DFT (PBEsol) predicts that WInO4 (No. 65) (+3% biaxial strain in the (001) plane) has a lowest optical phonon at the zone centre (negative if imaginary) of 103.4 cm⁻¹.

r2SCAN meta-GGA gives Si2C3 (I-4m2) (at 10 GPa) a lowest optical phonon at the zone centre (negative if imaginary) of 239.9 cm⁻¹, a mean lattice thermal conductivity at 300 K of 121.0 W/(m K), a lattice thermal conductivity across the c axis at 300 K of 131.4 W/(m K) and a mean lattice thermal conductivity at 300 K with a single isotope of each element of 131.0 W/(m K).

r2SCAN+D3(BJ) gives Cu2MoBr6 (No. 148) (-1.2% biaxial strain in the (0001) plane) a lowest optical phonon at the zone centre (negative if imaginary) of 44.47 cm⁻¹.

MACE-MPA-0+D3(BJ) (machine-learned potential) predicts that GaCl2I (No. 2) has a lowest optical phonon at the zone centre (negative if imaginary) of 34.36 cm⁻¹.

HSE06 hybrid DFT gives ordered PbSe0.5Te0.5 (No. 25) (+2.4% uniaxial strain along [010], other dimensions held) a lowest optical phonon at the zone centre (negative if imaginary) of -60.57 cm⁻¹.

GFN1-xTB (tight binding) gives SbB3P2As2 (No. 156) (on the lattice of AlB3P2As2) a lowest optical phonon at the zone centre (negative if imaginary) of -80.09 cm⁻¹.

DFT (PBEsol) gives Sr4CaZn (No. 123) a lowest optical phonon at the zone centre (negative if imaginary) of 38.94 cm⁻¹.

DFT (PBEsol) predicts that Hf3ZrSn2C2 (No. 156) has a lowest optical phonon at the zone centre (negative if imaginary) of 56.70 cm⁻¹, a resistivity from phonons at 300 K (in the basal plane) of 13.62 μΩ cm, a resistivity from phonons at 300 K (along c) of 32.43 μΩ cm, an electron-phonon coupling constant λ of 0.450 and an electrons' mean free path at 300 K of 9.511 nm.

MACE-MPA-0+D3(BJ) (machine-learned potential) predicts that AlSbSe3 (No. 12) (on the lattice of AlAsSe3) has a lowest optical phonon at the zone centre (negative if imaginary) of 37.36 cm⁻¹.

DFT (PBEsol) predicts that YAgOS (No. 166) has a lowest optical phonon at the zone centre (negative if imaginary) of 77.37 cm⁻¹.

rev-vdW-DF2 predicts that NbRuSi (No. 187) (+3% biaxial strain in the (10-10) plane, other dimensions held) has a lowest optical phonon at the zone centre (negative if imaginary) of 113.3 cm⁻¹.

r2SCAN+D3(BJ) gives KSnFI2 (No. 11) (+3% biaxial strain in the (001) plane, other dimensions held) a lowest optical phonon at the zone centre (negative if imaginary) of 29.14 cm⁻¹.

HSE06 hybrid DFT predicts that B2 CoFe (Pm-3m) (+1.2% biaxial strain in the (110) plane) has a lowest optical phonon at the zone centre (negative if imaginary) of 257.6 cm⁻¹.

rVV10 gives C6H18Cr2N12 (No. 148) (at 2 GPa) a lowest optical phonon at the zone centre (negative if imaginary) of 65.40 cm⁻¹.

r2SCAN meta-GGA gives Ta3Nb4 (No. 139) (-2.4% biaxial strain in the (001) plane) a lowest optical phonon at the zone centre (negative if imaginary) of 42.39 cm⁻¹.

r2SCAN meta-GGA predicts that SrSb2SnO6 (R3) (remark: doubtful) has a lowest optical phonon at the zone centre (negative if imaginary) of 27.68 cm⁻¹, a mean electronic relative permittivity of 3.551, a long-wavelength refractive index (mean over directions) of 1.884 and a birefringence (extraordinary less ordinary index) of -0.048.

DFT (PBEsol) predicts that Ag2CdSe4 (No. 88) has a lowest optical phonon at the zone centre (negative if imaginary) of 35.49 cm⁻¹.

HSE06 hybrid DFT predicts that LaMg (Cmcm) (on the lattice of LaIn) has a lowest optical phonon at the zone centre (negative if imaginary) of 52.72 cm⁻¹.

r2SCAN meta-GGA gives Cs2SeI4 (No. 139) (-1.5% biaxial strain in the (001) plane) a lowest optical phonon at the zone centre (negative if imaginary) of 14.08 cm⁻¹, a mean electronic relative permittivity of 3.678 and a long-wavelength refractive index (mean over directions) of 1.918.

rVV10 gives ZrHf2SSe5 (P3m1) (on the lattice of ZrPt2SSe5) a lowest optical phonon at the zone centre (negative if imaginary) of 36.34 cm⁻¹.

r2SCAN meta-GGA gives Cr3N2 (No. 166) (-2.4% uniaxial strain along [1-100]) a lowest optical phonon at the zone centre (negative if imaginary) of 162.3 cm⁻¹.

DFT (PBEsol) gives CaCo2Si2 (No. 139) (+1% uniaxial strain along [110]) a lowest optical phonon at the zone centre (negative if imaginary) of 211.1 cm⁻¹.

SevenNet-0 (machine-learned potential) gives BeAg2TiSe4 (No. 82) a lowest optical phonon at the zone centre (negative if imaginary) of 20.89 cm⁻¹.

r2SCAN+D3(BJ) predicts that ZrSe2Br2 (No. 12) has a lowest optical phonon at the zone centre (negative if imaginary) of 53.26 cm⁻¹.

r2SCAN+D3(BJ) gives CTe2 (Pa-3) a lowest optical phonon at the zone centre (negative if imaginary) of 17.87 cm⁻¹.

PET-OMat-S (machine-learned potential) predicts that Ag4SrP2 (No. 166) has a lowest optical phonon at the zone centre (negative if imaginary) of 44.48 cm⁻¹.

PET-OMat-S (machine-learned potential) gives RbSbTe2 (No. 166) a lowest optical phonon at the zone centre (negative if imaginary) of 52.32 cm⁻¹.

SevenNet-l3i5 (machine-learned potential) gives CaZrPt2 (No. 123) a lowest optical phonon at the zone centre (negative if imaginary) of 60.81 cm⁻¹.

PET-OMat-S (machine-learned potential) gives hexagonal molybdenum phosphide (-3% biaxial strain in the (11-20) plane) a lowest optical phonon at the zone centre (negative if imaginary) of 400.8 cm⁻¹.

DFT (PBEsol) gives LuScIn (No. 129) a lowest optical phonon at the zone centre (negative if imaginary) of 55.79 cm⁻¹, a resistivity from phonons at 300 K (in the basal plane) of 98.58 μΩ cm, a resistivity from phonons at 300 K (along c) of 192.9 μΩ cm, an electron-phonon coupling constant λ of 0.676 and an electrons' mean free path at 300 K of 2.179 nm.

DFT (PBEsol) predicts that L12 TiPd3 (Pm-3m) (+1.5% biaxial strain in the (111) plane, other dimensions held) has a lowest optical phonon at the zone centre (negative if imaginary) of 129.2 cm⁻¹.

r2SCAN meta-GGA predicts that VMnSi2 (No. 216) (remark: doubtful) has a lowest optical phonon at the zone centre (negative if imaginary) of 95.01 cm⁻¹.